| formula | space group | theory | result |
|---|---|---|---|
| Fe2 Ir1 Ni3 | P2₁/m, no. 11 | r2SCAN | size of the spin moment per iron atom with spin-orbit interaction included 3.14 μB; size of the spin moment per nickel atom with spin-orbit interaction included 0.83 μB; size of the spin moment per iridium atom with spin-orbit interaction included 0.70 μB; total spin moment M_spin with spin–orbit coupling (SOC) 9.08 μB per formula unit |
| W4MoO12 | P1 | r²SCAN+U | size of the spin moment per tungsten atom with spin-orbit interaction included 0.37 μB; size of the spin moment per molybdenum atom with spin-orbit interaction included 1.33 μB |
| Br6 K1 Sn1 Tl2 | P2₁/c, no. 14 | r²SCAN+rVV10 | size of the spin moment per tin atom with spin-orbit interaction included 0.24 μB |
| CsNpNbO6 | Imma | r2SCAN | size of the spin moment per neptunium atom with spin-orbit interaction included 0.94 μB |
| Np1 Pd2 Si2 | I4/mmm, no. 139 | r2SCAN | size of the spin moment per neptunium atom with spin-orbit interaction included 3.54 μB |
| Hf2 In3 Ti1 | Cmmm, no. 65 | r2SCAN | size of the spin moment per titanium atom with spin-orbit interaction included 0.99 μB |
| O10 P2 Pb1 V2 | P2₁/c, no. 14 | r²SCAN+U | size of the spin moment per vanadium atom with spin-orbit interaction included 0.72 μB |
| Co1 Pt1 Rh6 | P4/mmm, no. 123 | r2SCAN | size of the spin moment per cobalt atom with spin-orbit interaction included 2.28 μB |
| TlAgUS3 | Cmcm | r²SCAN+rVV10 | size of the spin moment per uranium atom with spin-orbit interaction included 1.80 μB; total spin moment M_spin with spin–orbit coupling (SOC) 1.87 μB per formula unit |
| Cr1 La1 Mg1 O6 Sn1 | Pc, no. 7 | r²SCAN+U | size of the spin moment per chromium atom with spin-orbit interaction included 2.40 μB; total spin moment M_spin with spin–orbit coupling (SOC) 3.00 μB per formula unit |
| Ni1 Ru1 Te4 | P2₁/c, no. 14 | r2SCAN | size of the spin moment per nickel atom with spin-orbit interaction included 1.00 μB |
| Cl6 Cs2 Hg1 Pu1 | Pmmn, no. 59 | r²SCAN+rVV10 | size of the spin moment per plutonium atom with spin-orbit interaction included 3.73 μB |
| Al1 Ni4 Pt7 | P1̄, no. 2 | r2SCAN | size of the spin moment per nickel atom with spin-orbit interaction included 0.86 μB; total spin moment M_spin with spin–orbit coupling (SOC) 4.72 μB per formula unit |
| YbCmTe₃ | Cmcm, no. 63 | r²SCAN+rVV10 | size of the spin moment per ytterbium atom with spin-orbit interaction included 0.39 μB; absolute local spin moment on curium including SOC 6.69 μB; total spin moment M_spin with spin–orbit coupling (SOC) 6.31 μB per formula unit |
| Ca2 Co1 Ir1 N2 | Pmmm, no. 47 | r2SCAN | size of the spin moment per cobalt atom with spin-orbit interaction included 1.47 μB |
| Rb2LaPuO6 | Fm-3m | r²SCAN+U | size of the spin moment per plutonium atom with spin-orbit interaction included 1.16 μB |
| Rb3Ca2UTe6 | C2/m | r²SCAN+rVV10 | size of the spin moment per uranium atom with spin-orbit interaction included 1.52 μB |
| Co1 Fe1 Ir1 Ni1 | Pmmm, no. 47 | r2SCAN | size of the spin moment per iron atom with spin-orbit interaction included 3.15 μB; size of the spin moment per cobalt atom with spin-orbit interaction included 1.99 μB; size of the spin moment per nickel atom with spin-orbit interaction included 0.69 μB; size of the spin moment per iridium atom with spin-orbit interaction included 0.62 μB; total spin moment M_spin with spin–orbit coupling (SOC) 6.19 μB per formula unit |
| Am2 Cl6 Rb1 | P3̄1m, no. 162 | r²SCAN+rVV10 | size of the spin moment per americium atom with spin-orbit interaction included 5.98 μB; total spin moment M_spin with spin–orbit coupling (SOC) 12.71 μB per formula unit |
| Fe6 Ni1 Pt1 | Cmmm, no. 65 | r2SCAN | size of the spin moment per nickel atom with spin-orbit interaction included 0.99 μB; size of the spin moment per platinum atom with spin-orbit interaction included 0.55 μB; total spin moment M_spin with spin–orbit coupling (SOC) 18.67 μB per formula unit |
| Bi1 C1 Ce3 | Pm3̄m, no. 221 | r2SCAN | size of the spin moment per cerium atom with spin-orbit interaction included 0.78 μB; total spin moment M_spin with spin–orbit coupling (SOC) 2.70 μB per formula unit |
| Cs4 Ir1 O5 | I4, no. 79 | r2SCAN | size of the spin moment per iridium atom with spin-orbit interaction included 0.96 μB; size of the spin moment per oxygen atom with spin-orbit interaction included 0.23 μB |
| Pa1 Rb4 Te8 U3 | R3̄m, no. 166 | r²SCAN+rVV10 | size of the spin moment per protactinium atom with spin-orbit interaction included 1.31 μB; size of the spin moment per uranium atom with spin-orbit interaction included 2.65 μB; total spin moment M_spin with spin–orbit coupling (SOC) 10.59 μB per formula unit |
| Bi1 Br6 Np1 | C2/m, no. 12 | r²SCAN+rVV10 | size of the spin moment per neptunium atom with spin-orbit interaction included 3.57 μB; total spin moment M_spin with spin–orbit coupling (SOC) 3.85 μB per formula unit |